First-principles data

Calculations on monoclinic RbCuPtSe3 in P21/m with r2SCAN+rVV10 yield a unit cell volume (12 atoms) of 289.8 Å³ and a volume per atom of 24.15 Å³. With MEAM (force field), we obtain for MnCoNi2 in Pmm2 a conventional cell volume of 135.2 Å³ and a number of formula units Z of 3. Calculations on monoclinic Al4GeO8 in C2/m with rigid-ion Morse (force field) yield a volume of the unit cell (Z = 2) of 248.9 Å³ and a volume per atom of 9.572 Å³. With r2SCAN meta-GGA, we obtain for cubic Cr2As in Fm-3m (remark: not the ground state; doubtful) a volume of the unit cell of 201.1 Å³, a number of formula units Z of 4 and a volume per atom of 16.76 Å³. With r2SCAN meta-GGA, we obtain for hexagonal SiMoN2 in P63/mmc a cell volume V of 71.93 Å³ and a number of formula units Z of 2. With DFT (PBE), we obtain for rhombohedral Ti3W2B10 in R-3m a cell volume (hexagonal axes, Z = 3) of 396.5 Å³ and a volume per atom of 8.810 Å³. With r2SCAN+D4, we obtain for monoclinic AgBi2O3F in P21/m a cell volume (Z = 2) of 226.5 Å³. Calculations on monoclinic Fe2GeO5 in C2/c with r2SCAN meta-GGA yield a unit cell volume (32 atoms) of 320.3 Å³. With HSE06 hybrid DFT, we obtain for cubic Ta6NiPt in Pm-3 a unit cell volume of 133.9 Å³, a number of atoms in the cell of 8 and a volume per atom of 16.73 Å³. With HSE06 hybrid DFT, we obtain for rhombohedral Cd2Zn5S4Se3 in R3m a unit cell volume (hexagonal axes, 42 atoms) of 958.5 Å³. Calculations on tetragonal RuNi3Cu4 in P-4m2 with r2SCAN meta-GGA (remark: doubtful) yield a unit cell volume of 92.04 Å³ and a number of atoms in the cell of 8. With PET-OMat-S (machine-learned potential), we obtain for cubic GdSc3Cu16Ga4 in P-43m a unit-cell volume (Z = 1) of 343.0 Å³ and a volume per atom of 14.29 Å³. Calculations on monoclinic NiAgSn2 in P21/m with HSE06 hybrid DFT yield a conventional cell volume (8 atoms) of 153.6 Å³. With r2SCAN meta-GGA, we obtain for trigonal TaPt9Ga2 in P-3m1 a unit cell volume (12 atoms) of 182.2 Å³. Calculations on monoclinic WHfSi2O8 in Pm with DFT (PBE) yield a cell volume V of 119.8 Å³ and a number of atoms in the cell of 12. Calculations on trigonal NaVWO6 in P3 with DFT (PBEsol) yield a cell volume V (Z = 1) of 113.3 Å³. With r2SCAN meta-GGA, we obtain for trigonal Si4Ge3Sn in P3m1 a volume of the conventional unit cell of 182.2 Å³, a number of formula units Z of 1 and a volume per atom of 22.77 Å³. With r2SCAN meta-GGA, we obtain for magnetoplumbite-type SrGa12O19 a unit cell volume (64 atoms) of 663.0 Å³. Calculations on trigonal Cd2ZnTe3 in P3m1 with DFT (PBEsol) yield a unit-cell volume of 192.5 Å³, a number of atoms in the cell of 6 and a volume per atom of 32.09 Å³. With mBEEF, we obtain for Pd6Te in R-3m a cell volume V (hexagonal axes, Z = 3) of 327.3 Å³. Calculations on alpha-B6O with r2SCAN meta-GGA yield a unit cell volume (hexagonal axes) of 307.0 Å³ and a number of formula units Z of 6. Calculations on Ruddlesden-Popper SrLa2Al2O7 in I4/mmm with HSE06 hybrid DFT yield a unit cell volume (24 atoms) of 287.5 Å³. With r2SCAN meta-GGA, we obtain for rhombohedral W2Te3O15 in R-3c a conventional cell volume (hexagonal axes, 120 atoms) of 1440 Å³. Calculations on diamond (C) with DFT (PBE) yield a cell volume V of 46.44 Å³ and a number of atoms in the cell of 8.